Computed values

Formula  Space group  Method  Result
rhombohedral bismuth antimonide  R-3m  r²SCAN+rVV10  unit cell volume (hexagonal axes, Z = 6) 398.3 Å³
Sr2GeO4  Fddd  rigid-ion Morse (force field)  cell volume 931.9 Å³; number of atoms in the cell 56